Computed values

MoSi2N4 monolayer contacted by Os(0001) | r²SCAN+rVV10 | unrelaxed work of separation: 0.446 J/m² | spacing: 3.44 Å | work function of the contact: 5.40 eV | change of vacuum level on adding the sheet: -0.896 eV
orthorhombic Mg2 Mo1 N4 Sr1 (Pmn21) | r²SCAN shifted to the HSE06 gap | onset of direct absorption at 1 per μm: 4.17 eV | calculated onset above band gap: 0.20 eV | onset of direct absorption at 10 per μm: 4.26 eV | direct absorption at 589 nm: 0.00 per μm | efficiency of an ideal solar cell 0.5 μm thick by direct absorption: 0.0 %
monoclinic Co2 Sc1 Ti4 Y1 (Pm), 1 + 1 superlattice | MACE-MPA-0 (machine-learned potential) | elastic Debye temperature: 305.3 K
monoclinic Ca1 Ga1 Ge3 (P21/m) | r2SCAN | field gradient Vzz (Ca): -1.70 ×10²¹ V/m² | field gradient's asymmetry (Ca): 0.77 | quadrupole coupling size (Ca): 1.68 MHz | highest NQR line (Ca): 0.338 MHz | field gradient Vzz (Ga): -1.51 ×10²¹ V/m² | field gradient's asymmetry (Ga): 0.20
LaNi5In7 (Imm2) | r2SCAN | interband ε2 (3 eV): 18 | interband ε2 (5 eV): 9.2
tetragonal Ag1 C1 Cr1 Y2 (P4/mmm) | r2SCAN | bulk modulus: 95 GPa
rhombohedral B2 Pt3 (R-3c), (10-11)-oriented surface, terminated by Pt over B | r2SCAN | surface energy: 1.87 J/m2
Zr3Cu4Zn2 (P-3m1) | r2SCAN | volume: 15.7 Å³/atom
orthorhombic Bi2 Mg1 Na2 Sr1 (Pmc21) | HSE06 | calculated least direct gap: 0.47 eV | calculated band gap with spin-orbit coupling: 0.00 eV
SnTa3Se6Te2 (P3m1), at 4.5 GPa | r²SCAN+rVV10 | lattice constant a: 3.529 Å | lattice constant c: 24.81 Å | density: 8.628 g/cm³ | mean distance to the nearest neighbour: 2.647 Å | mean distance from the Ta site to its 6 nearest neighbours: 2.621 Å
R3m InGaZnO4(11-20)/R-3c AlF3(01-12) interface | r²SCAN+rVV10 | work of separation: 0.711 J/m² | shortest distance across: 1.80 Å | interface dipole: -2.69 eV
tetragonal ordered Sn0.25Ge0.5Si0.25 (I-42d), (213)-oriented surface | r2SCAN (remark: may be polar) | surface energy: 1.11 J/m2
amorphous Y–Si–Lu–Hf–O (15.2 at.% Y, 8.2 at.% Si, 7.8 at.% Lu, 5.9 at.% Hf and 62.8 at.% O) | r²SCAN+rVV10 (remark: a learned potential made the glass) | density: 6.13 g/cm³
cubic Al7 Ti8 W17 (Fm-3m) | r2SCAN | shear modulus: 77 GPa | Young's modulus: 207 GPa
monoclinic Hf1 Mo1 S8 Sn2 (C2/m), +1.5% biaxial strain in the (010) plane | PET-OMat-S (machine-learned potential) | lowest optical phonon at the zone centre (negative if imaginary): -41.88 cm⁻¹
WSeS (P-6m2) | r²SCAN and r²SCAN+rVV10 (remark: signs depend on the cell's orientation) | ions' part of the Pockels coefficient (r22): -0.02 pm/V